compound	space group	method	result	expt.
TiRhNi2	No. 139	PBEsol+DMFT	electronic heat capacity coefficient γ 29.392 mJ/(mol K²)	-
BSCCO-2223 (Sr2Ca2Bi2Cu3O10)	-	r2SCAN+U	energy above hull 92 meV/atom; states at Fermi level 0.11 per eV per atom; unenhanced Sommerfeld coefficient 4.9 mJ/(mol K²); density 6.41 g/cm³; formation energy with spin-orbit coupling -1.877 eV/atom	density 6500 kg/m³, or 6.5 g/cm³ (Bi2223)
Sr4Pt3Si	Pmm2	r²SCAN	energy above hull 92 meV/atom; cohesive energy 4.43 eV/atom; states at Fermi level 0.39 per eV per atom; unenhanced Sommerfeld coefficient 7.28 mJ/(mol K²); density 7.26 g/cm³; formation energy with spin-orbit coupling -0.787 eV/atom	-
SnNb3S6	P63/mcm	r²SCAN	isochoric heat capacity (50 K) 44 J/(mol K); isochoric heat capacity (100 K) 109 J/(mol K); isochoric heat capacity (200 K) 190 J/(mol K); isochoric heat capacity (298 K) 219 J/(mol K); isochoric heat capacity (600 K) 241 J/(mol K); isochoric heat capacity (1000 K) 246 J/(mol K)	-